Computed values

Compound; System; Theory; Phonon frequency at 50% of cumulative κ_lat (grain size 100 nm) [cm⁻¹]; Phonon frequency at 90% of cumulative κ_lat (grain size 100 nm) [cm⁻¹]
Sr2LuNbO6 double perovskite; temperature: 600 K; r2SCAN; 64; 261